First-principles data

compound, space group, theory, result
Zr5Hf2Sc2, "C2/m, monoclinic", DFT-r2SCAN, heat of formation 0.07 eV per atom
CaTi2O5, Pbam, DFT-r2SCAN, √⟨u_a²⟩ of Ca at 298 K 0.093 Å; root-mean-square displacement of calcium atoms along b at 298 K 0.073 Å; Ca c-axis RMS displacement at 298 K 0.085 Å; √⟨u_a²⟩ of Ti at 298 K 0.073 Å; root-mean-square displacement of titanium atoms along b at 298 K 0.065 Å; Ti c-axis RMS displacement at 298 K 0.063 Å